{"formula": "Cu2ZnAsS4", "sg": "I-42m", "xc": "r2SCAN", "number of electrons in occupied 4p states per As atom": 2.6, "number of electrons in occupied 3p states per S atom": 4.8, "band center ε_3p − EF of occupied S states [eV]": -4.27}
{"formula": "Y₂CrTiO₆", "sg": "P2₁/c", "xc": "r2SCAN+U", "number of electrons in occupied 4d states per Y atom": 1.2, "occupied Y 4d band centre relative to the VBM [eV]": -5.46, "number of electrons in occupied 3d states per Cr atom": 4.1, "occupied Cr 3d band centre relative to the VBM [eV]": -3.96, "number of electrons in occupied 3d states per Ti atom": 2.1, "occupied Ti 3d band centre relative to the VBM [eV]": -3.66}
{"formula": "Am4OBr6", "sg": "P63mc", "xc": "r2SCAN+rVV10", "number of electrons in occupied 6d states per Am atom": 1.1, "occupied Am 6d band centre relative to the VBM [eV]": -5.46, "number of electrons in occupied 5f states per Am atom": 6.9, "occupied Am 5f band centre relative to the VBM [eV]": -0.46, "number of electrons in occupied 2p states per O atom": 4.7, "occupied O 2p band centre relative to the VBM [eV]": -4.93}
{"formula": "Ta₆Zn₇", "sg": "R3̄m", "xc": "r2SCAN", "number of electrons in occupied 5d states per Ta atom": 4.4, "band center ε_5d − EF of occupied Ta states [eV]": -1.90, "number of electrons in occupied 3d states per Zn atom": 9.9, "band center ε_3d − EF of occupied Zn states [eV]": -7.46}
{"formula": "Ca₃ZnAl₃Ge₂", "sg": "P6̄2m", "xc": "r2SCAN", "number of electrons in occupied 3d states per Zn atom": 9.9, "band center ε_3d − EF of occupied Zn states [eV]": -7.81, "number of electrons in occupied 3p states per Al atom": 2.6, "band center ε_3p − EF of occupied Al states [eV]": -3.29, "number of electrons in occupied 4s states per Ge atom": 1.5, "band center ε_4s − EF of occupied Ge states [eV]": -8.62}
{"formula": "AgMgSnSe₄", "sg": "Imma", "xc": "r2SCAN+rVV10", "number of electrons in occupied 4d states per Ag atom": 9.7, "band center ε_4d − EF of occupied Ag states [eV]": -3.82, "number of electrons in occupied 5s states per Sn atom": 1.3, "band center ε_5s − EF of occupied Sn states [eV]": -7.68, "number of electrons in occupied 5p states per Sn atom": 2.1, "number of electrons in occupied 4p states per Se atom": 4.7}
{"formula": "Pd₇AuGe₂", "sg": "I4/mmm", "xc": "r2SCAN", "number of electrons in occupied 4p states per Ge atom": 2.6, "band center ε_4p − EF of occupied Ge states [eV]": -4.45}
{"formula": "C₂₈H₁₈N₄O₂", "sg": "P1̄", "xc": "r2SCAN+rVV10", "number of electrons in occupied 2p states per C atom": 2.7, "occupied C 2p band centre relative to the VBM [eV]": -5.36, "number of electrons in occupied 1s states per H atom": 0.7, "occupied H 1s band centre relative to the VBM [eV]": -5.96, "number of electrons in occupied 2p states per O atom": 4.1, "occupied O 2p band centre relative to the VBM [eV]": -4.70}
{"formula": "CuCrS₂ (copper chromium disulfide)", "sg": "R3m", "xc": "r2SCAN", "number of electrons in occupied 3d states per Cu atom": 9.7, "occupied Cu 3d band centre relative to the VBM [eV]": -2.14, "number of electrons in occupied 3d states per Cr atom": 4.7, "occupied Cr 3d band centre relative to the VBM [eV]": -2.69, "number of electrons in occupied 3p states per S atom": 4.8, "occupied S 3p band centre relative to the VBM [eV]": -4.08}
{"formula": "Ca₈Ir₂Au", "sg": "Cm", "xc": "r2SCAN", "number of electrons in occupied 5d states per Ir atom": 8.9, "band center ε_5d − EF of occupied Ir states [eV]": -1.93, "number of electrons in occupied 5d states per Au atom": 9.9, "band center ε_5d − EF of occupied Au states [eV]": -4.63}
{"formula": "Ba₃AgZn", "sg": "C2/m", "xc": "r2SCAN", "number of electrons in occupied 5p states per Ba atom": 6.0, "band center ε_5p − EF of occupied Ba states [eV]": -14.60, "number of electrons in occupied 4d states per Ag atom": 9.9, "band center ε_4d − EF of occupied Ag states [eV]": -4.88, "number of electrons in occupied 3d states per Zn atom": 10, "band center ε_3d − EF of occupied Zn states [eV]": -7.38}
{"formula": "La₂Ni₃CuSi₄", "sg": "P4̄m2", "xc": "r2SCAN", "number of electrons in occupied 5d states per La atom": 2.4, "band center ε_5d − EF of occupied La states [eV]": -2.83, "number of electrons in occupied 4f states per La atom": 0.2, "band center ε_4f − EF of occupied La states [eV]": -1.96, "number of electrons in occupied 3d states per Ni atom": 8.8, "band center ε_3d − EF of occupied Ni states [eV]": -2.14}
{"formula": "La₃Cu₂In₉", "sg": "Immm", "xc": "r2SCAN", "number of electrons in occupied 5s states per In atom": 1.1, "band center ε_5s − EF of occupied In states [eV]": -5.92, "number of electrons in occupied 5p states per In atom": 2.1, "band center ε_5p − EF of occupied In states [eV]": -2.94}
{"formula": "brownmillerite La₂Co₂O₅", "xc": "r2SCAN+U", "number of electrons in occupied 2p states per O atom": 5.0, "occupied O 2p band centre relative to the VBM [eV]": -3.09}
{"formula": "Sr₃LaBi₄Cu₂O₁₂", "sg": "P1", "xc": "r2SCAN+U+rVV10", "number of electrons in occupied 5d states per La atom": 1.2, "band center ε_5d − EF of occupied La states [eV]": -4.71, "number of electrons in occupied 4f states per La atom": 0.2, "band center ε_4f − EF of occupied La states [eV]": -3.78, "number of electrons in occupied 6s states per Bi atom": 1.6, "band center ε_6s − EF of occupied Bi states [eV]": -10.93}
{"formula": "Ga₆AlSn", "sg": "P4/mmm", "xc": "r2SCAN", "number of electrons in occupied 5s states per Sn atom": 1.4, "band center ε_5s − EF of occupied Sn states [eV]": -6.62, "number of electrons in occupied 5p states per Sn atom": 2.2, "band center ε_5p − EF of occupied Sn states [eV]": -3.78}
{"formula": "RaV₂(P₂O₇)₂", "sg": "P1̄", "xc": "r2SCAN+U", "number of electrons in occupied 3d states per V atom": 3.0, "occupied V 3d band centre relative to the VBM [eV]": -2.37, "number of electrons in occupied 3p states per P atom": 1.1, "occupied P 3p band centre relative to the VBM [eV]": -7.05, "number of electrons in occupied 2p states per O atom": 5.0, "occupied O 2p band centre relative to the VBM [eV]": -4.66}
{"formula": "C₁₃H₁₅NO₆", "sg": "P2₁", "xc": "r2SCAN+rVV10", "number of electrons in occupied 2p states per N atom": 1.9, "occupied N 2p band centre relative to the VBM [eV]": -7.88}
{"formula": "C₈H₉NO₂", "sg": "P2₁/c", "xc": "r2SCAN+rVV10", "number of electrons in occupied 2p states per C atom": 2.8, "occupied C 2p band centre relative to the VBM [eV]": -5.13, "number of electrons in occupied 1s states per H atom": 0.6, "occupied H 1s band centre relative to the VBM [eV]": -6.07, "number of electrons in occupied 2p states per O atom": 4.6, "occupied O 2p band centre relative to the VBM [eV]": -5.31}
{"formula": "Pb₂ThF₈", "sg": "C2/m", "xc": "r2SCAN+rVV10", "number of electrons in occupied 6s states per Pb atom": 1.9, "occupied Pb 6s band centre relative to the VBM [eV]": -3.92, "number of electrons in occupied 6p states per Pb atom": 0.7, "occupied Pb 6p band centre relative to the VBM [eV]": -3.26, "number of electrons in occupied 6d states per Th atom": 1.1, "occupied Th 6d band centre relative to the VBM [eV]": -3.86}
{"formula": "Sr₂MgZn₂", "sg": "C2/c", "xc": "r2SCAN", "number of electrons in occupied 3d states per Zn atom": 10, "band center ε_3d − EF of occupied Zn states [eV]": -7.27}
{"formula": "C₁₀H₁₃N₃O₃", "sg": "P1̄", "xc": "r2SCAN+rVV10", "number of electrons in occupied 2p states per N atom": 3.1, "occupied N 2p band centre relative to the VBM [eV]": -6.36}
{"formula": "ScSn₅", "sg": "Cmmm", "xc": "r2SCAN", "number of electrons in occupied 3d states per Sc atom": 1.9, "band center ε_3d − EF of occupied Sc states [eV]": -1.82, "number of electrons in occupied 5s states per Sn atom": 1.6, "band center ε_5s − EF of occupied Sn states [eV]": -6.75, "number of electrons in occupied 5p states per Sn atom": 2.5, "band center ε_5p − EF of occupied Sn states [eV]": -3.23}
{"formula": "Tl₃Pa₂PuTe₆", "sg": "C2/m", "xc": "r2SCAN+rVV10", "number of electrons in occupied 6s states per Tl atom": 1.9, "occupied Tl 6s band centre relative to the VBM [eV]": -5.90, "number of electrons in occupied 6p states per Tl atom": 1.0, "number of electrons in occupied 6d states per Pa atom": 2.6, "number of electrons in occupied 5f states per Pa atom": 1.9, "occupied Pa 5f band centre relative to the VBM [eV]": -0.87}